Simulation summary

Erbium on the calcium site in B4CaS7 (Pmn2_1, #31) was studied in r²SCAN with HSE06 band edges, where its number of unpaired spins in the +1 charge state (4f electrons not counted) equals 0.00, its number of unpaired spins in the -1 charge state (4f electrons not counted) equals 0.00 and its number of unpaired spins in the -2 charge state (4f electrons not counted) equals 1.
Within r²SCAN with HSE06 band edges, zirconium on the thulium site in B5O12Tm3 (Pmna, #53) (Wyck. 4e, frac. coords [0.13, 0, 0]) is found to have a number of unpaired spins in the +1 charge state (4f electrons not counted) of 0.00 and a number of unpaired spins in the 0 charge state (4f electrons not counted) of 1.